Calculated properties

At the HISS level, the (1 1 0) surface plane of intermetallic VRh (P4/mmm) (15.3 Å film) (remark: doubtful: it includes the strain energy of another functional's geometry) shows a surface energy of 2.63 J/m².

According to r2SCAN+rVV10, potassium neodymium terbium selenide (K4Nd3TbSe8) (R-3m) has an electron eff. mass (ab plane) of 0.55 m_e and an effective mass of electrons along the crystallographic c axis of 0.81 m_e.

According to r2SCAN meta-GGA, intermetallic Sc3Ag2Sn (Cmmm) has an electronic density of states at the Fermi level N(EF) of 0.81 per eV per atom.

According to r2SCAN meta-GGA, intermetallic CaHg2 (P6/mmm) has a volume per atom of 25.2 Å³ per atom.

According to r2SCAN+rVV10, W(110) (Pm-3n) on top of Mg3Nb6O11(11-20) (P-3m1) has a shortest nearest-neighbor distance across the interface of 1.99 Å and an interface dipole of 0.849 eV.

According to r2SCAN meta-GGA, niobium nickel germanide (Nb9Ni4Ge) (I4/mcm) has a spectral reflectance R(λ) at 450 nm of 60 %, a spectral reflectance R(λ) at 550 nm of 61 %, a spectral reflectance R(λ) at 633 nm of 63 % and a spectral reflectance R(λ) at 650 nm of 64 %.

According to r2SCAN+rVV10 with HSE06 band edges, substitutional Fe on the Na site (Fe_Na) in cesium sodium telluride (CsNaTe) (P4/nmm) has an emission linewidth at 300 K for hole capture by the 0 charge state of 0.32 eV.

According to r2SCAN+U, CaNi2(P2O7)2 (P1) has a 24 component of the elastic stiffness tensor in Voigt notation of -6.1 GPa, a 25 component of the elastic stiffness tensor in Voigt notation of 6.2 GPa, a 26 component of the elastic stiffness tensor in Voigt notation of 11.5 GPa, a 34 component of the elastic stiffness tensor in Voigt notation of -8.8 GPa, a 35 component of the elastic stiffness tensor in Voigt notation of -11.2 GPa and a 36 component of the elastic stiffness tensor in Voigt notation of -8.2 GPa.

According to r2SCAN meta-GGA, Nb2Ir2Au (P4/mbm) has an absorptive part ε2 of the interband dielectric function averaged from 800 to 2500 nm of 37.

According to PET-OMAD-S (machine-learned potential), SrTaNO2 (I4cm) has a bulk modulus of 147 GPa.

According to r2SCAN, for the best-conducting or the mean polarisation, scandium tantalum carbide (ScTa2C3) (Immm) (remark: above a zero of ε1 at 1.54 eV that is too damped to count) has a ħω_p of the lowest plasmon (most conductive polarisation or polarisation average) of 18.23 eV.

At the r2SCAN meta-GGA level, intermetallic ZrV4Mn5 (P4/mmm) shows a real part of the relative permittivity at 633 nm of 4.4 and an ε″(633 nm) of 18.